| Compound | Symmetry | Case | Functional | Calculated bandgap energy [eV] |
|---|---|---|---|---|
| CuGaSTe | Cc | - | HSE12s | 1.86 |
| ordered BaTe<sub>0.8</sub>Se<sub>0.2</sub> | Immm | - | HSE | 2.33 |
| Cs<sub>2</sub>Rb<sub>3</sub>NpO<sub>6</sub> | C2/m | - | r²SCAN | 1.55 |
| C12H22B12Cl12N4 | P-1 | - | HSE | 4.70 |
| SiB2O5 | Cmc21 | - | r²SCAN | 7.21 |
| LaZn<sub>3</sub>AlTi<sub>3</sub>O<sub>12</sub> | R-3 | - | HSE | 3.87 |
| CuNCO | P2<sub>1</sub>/m | under biaxial strain of -0.75% in the (001) plane | GW (G0W0@HSE06) | 5.10 |
| In5AlP4As2 | P3m1 | +3% biaxial strain in the (11-20) plane | r²SCAN | 0.24 |
| Ti3Fe2Pd | - | (110) film, about 8 Å thick (on the ordered crystal's own axes), with Mn for the outermost Fe | HSE | 0.00 |
| Ba<sub>2</sub>BiMgO<sub>6</sub> | Fm-3m | - | r²SCAN | 0.00 |
| Ba<sub>3</sub>La<sub>3</sub>AlGa<sub>2</sub>Si<sub>3</sub> | C2 | in the Ca<sub>3</sub>La<sub>3</sub>AlGa<sub>2</sub>Si<sub>3</sub> lattice | AM05 | 0.00 |
| LiTcF5 | C2/c | - | HSE | 3.63 |